Simulation summary

Formula, Symmetry, Theory, D(E) averaged from about 0.2 eV below to about 0.2 eV above EF [states/eV per atom]
LaRu₂SiP, No. 107, mBEEF, 0.409